{"compound": "Ba3Pd3Sn", "space_group": "No. 63", "method": "r2SCAN", "energy above hull [meV/atom]": 65, "cohesive energy [eV/atom]": 3.75, "states at Fermi level [per eV per atom]": 0.60, "unenhanced Sommerfeld coefficient [mJ/(mol K²)]": 9.87, "density [g/cm³]": 6.92, "formation energy with spin-orbit coupling [eV/atom]": -0.647}
{"compound": "LaFe3", "space_group": "R-3m", "method": "r2SCAN", "energy above hull [meV/atom]": 160, "cohesive energy [eV/atom]": 4.32, "states at Fermi level [per eV per atom]": 0.84, "unenhanced Sommerfeld coefficient [mJ/(mol K²)]": 7.88, "density [g/cm³]": 7.54}
{"compound": "TaW2Mo", "space_group": "No. 47", "method": "r2SCAN", "energy above hull [meV/atom]": 13, "cohesive energy [eV/atom]": 7.49, "states at Fermi level [per eV per atom]": 0.37, "unenhanced Sommerfeld coefficient [mJ/(mol K²)]": 3.52, "density [g/cm³]": 16.47, "formation energy with spin-orbit coupling [eV/atom]": -0.112}
{"compound": "Sr4PbI4", "space_group": "C2/m", "method": "r2SCAN+rVV10", "vibrational entropy (50 K) [J/(mol K)]": 108.0, "vibrational entropy (100 K) [J/(mol K)]": 230.4, "vibrational entropy (200 K) [J/(mol K)]": 376.2, "vibrational entropy (298 K) [J/(mol K)]": 463.5, "vibrational entropy (600 K) [J/(mol K)]": 619.2, "vibrational entropy (1000 K) [J/(mol K)]": 733.5}
{"compound": "Cd3TeS2", "space_group": "No. 43", "method": "r2SCAN+rVV10", "vibrational entropy (50 K) [J/(mol K)]": 48.0, "vibrational entropy (100 K) [J/(mol K)]": 103.8, "vibrational entropy (200 K) [J/(mol K)]": 186.6, "vibrational entropy (298 K) [J/(mol K)]": 241.2, "vibrational entropy (600 K) [J/(mol K)]": 342.6, "vibrational entropy (1000 K) [J/(mol K)]": 418.2}
{"compound": "La2HfIr4Si3", "space_group": "No. 115", "method": "r2SCAN", "energy above hull [meV/atom]": 25, "cohesive energy [eV/atom]": 6.76, "states at Fermi level [per eV per atom]": 0.38, "unenhanced Sommerfeld coefficient [mJ/(mol K²)]": 8.9, "density [g/cm³]": 11.72, "formation energy with spin-orbit coupling [eV/atom]": -1.075}
{"compound": "TiNb2Mn3", "space_group": "P4/mmm", "system": "+2.4% uniaxial strain along [001]", "method": "PBEsol+DMFT", "electronic heat capacity coefficient γ [mJ/(mol K²)]": 19.968}
{"compound": "Ti5Co4Al", "space_group": "No. 123", "method": "PBEsol+DMFT", "electronic heat capacity coefficient γ [mJ/(mol K²)]": 53.47}